DFT results

Within r2SCAN meta-GGA, the 121Sb Mössbauer resonance in Sb3SnZr2 (space group No. 115) is found to have an average Mössbauer isomer shift (IS) referenced to InSb of 0.39 mm/s.